Computed values

crystal; symmetry; system; theory; result
ScMnCoC₂ (scandium manganese cobalt carbide); #119; -; DFT-r2SCAN; "stiffness coefficient c11 380 GPa; stiffness coefficient c12 123 GPa; stiffness coefficient c13 82.7 GPa; stiffness coefficient c33 224 GPa; stiffness coefficient c44 54.4 GPa; stiffness coefficient c66 194 GPa"
aluminum telluride; #9; carriers: holes; PBEsol, with the gap widened to HSE06's; "high-frequency dielectric constant with the band gap corrected to the HSE06 value 7.3; static dielectric constant ε_0 with a scissor correction to the HSE06 gap 9.9"